Computed values

AgNb4S8 (#160) by r²SCAN+rVV10 -> nearest neighbours (Ag–S) 2.40 Å, nearest neighbours (Nb–S) 2.46 Å